{"compound": "Al1 B6 O18 Sr6 Y1", "space_group": "R-3", "system": "600 K", "method": "DFT (r2SCAN)", "lattice thermal conductivity [W/(m K)]": 1.5, "isotopically pure lattice thermal conductivity [W/(m K)]": 1.5, "lattice thermal conductivity in 100 nm grains [W/(m K)]": 1.3, "lattice thermal diffusivity [mm²/s]": 0.49, "isochoric heat capacity [MJ/(m³ K)]": 2.94, "heat capacity weighted anharmonic linewidth percent of frequency": 4.9}
{"compound": "Ho2 O14 S2 Te2 Zn1", "space_group": "P-1", "system": "300 K", "method": "DFT (r2SCAN)", "lattice thermal conductivity (a) [W/(m K)]": 1.9, "lattice thermal conductivity (b) [W/(m K)]": 1.4, "lattice thermal conductivity (c) [W/(m K)]": 1.4}